First-principles data

According to WC, Li2TaNbO6 (space group R3) has a unit-cell volume (hexagonal axes) of 335.7 Å³ and a number of formula units Z of 3.
At the PBEsol level, Se3Sr8Te3 (space group C2/m) shows a cell volume V (28 atoms) of 1021 Å³.
According to MACE-MPA-0 (machine-learned potential), AlRu2Ta (space group P4/mmm) has a unit cell volume (4 atoms) of 59.36 Å³.
According to rev-vdW-DF2, GaGe2SbTe5 (space group P3m1) has a cell volume (Z = 1) of 255.5 Å³ and a volume per atom of 28.39 Å³.
At the HISS level, Zr2Tl (space group I4/mmm) shows a cell volume (6 atoms) of 137.3 Å³ and a volume per atom of 22.88 Å³.
At the HSE06 level, BaCuSe3Y (space group P21/m) shows a volume of the conventional unit cell of 326.2 Å³ and a number of atoms in the cell of 12.
At the PET-OMat-S+D3(BJ) (machine-learned potential) level, ZrS2 (space group P63mc) shows a unit cell volume (Z = 2) of 132.3 Å³.
According to PBE, AgAl3 (space group Cmmm) has a unit cell volume of 134.3 Å³ and a number of formula units Z of 2.